Calculated properties

| Formula | Symmetry | Theory | Remark | Result |
|---|---|---|---|---|
| tetragonal InGa2AlAs4 | P-42m, tetragonal | MACE-MPA-0 (machine-learned potential) | - | unit cell volume 201.0 Å³; number of formula units Z 1; volume per atom 25.13 Å³ |
| hexagonal CuO | P63/mmc, hexagonal | DFT-LDA | doubtful: it relaxed to a cell whose proportions differ from the given one's by over 8% | unit cell volume (Z = 6) 132.8 Å³ |
| In2Al2GaP4As | Imm2 | DFT (PBEsol) | - | unit cell volume 453.3 Å³; number of formula units Z 2 |
| cubic Ag2ZrGa | Fm-3m, cubic | DFT (r2SCAN) | - | unit cell volume 285.9 Å³; number of formula units Z 4; volume per atom 17.87 Å³ |
| Cu6InSn | Pmm2 | DFT (r2SCAN) | - | cell volume (8 atoms) 119.5 Å³ |
| Co3NiGeSi3 | Amm2 | DFT (PBEsol) | - | unit cell volume 182.1 Å³; number of atoms in the cell 16 |
| Na2BiAsSnS6 | P3 | DFT-LDA | - | cell volume V (Z = 1) 246.8 Å³ |
| L12 TiAl3 | - | SCAN | - | cell volume 61.63 Å³; number of formula units Z 1; volume per atom 15.41 Å³ |
| monoclinic LiGeTaO5 | C2/c, monoclinic | DFT (r2SCAN) | - | cell volume 401.3 Å³; number of atoms in the cell 32 |
| diamond (C) | - | DFT (PBEsol) | - | unit-cell volume 44.99 Å³; number of atoms in the cell 8 |
| tetragonal scheelite BiVO4 | - | PET-OMat-S+D3(BJ) (machine-learned potential) | - | cell volume (24 atoms) 309.2 Å³ |
| trigonal Cs3SrAs2O6 | P-3m1, trigonal | DFT (r2SCAN) | - | conventional cell volume (Z = 1) 268.8 Å³ |
| rhombohedral KOsF6 | R-3m, rhombohedral | r2SCAN+D3(BJ) | - | unit-cell volume (hexagonal axes) 355.2 Å³; number of atoms in the cell 24 |
| SiO2 | P6222 | PBE+U | - | cell volume (9 atoms) 126.2 Å³ |
| vacancy-ordered double perovskite Cs2PdBr6 | - | HSE06+D3 | - | unit cell volume (Z = 4) 1156 Å³ |
| tetragonal CoPt8 | I4/mmm, tetragonal | r2SCAN+rVV10 | - | volume of the unit cell 265.8 Å³; number of formula units Z 2 |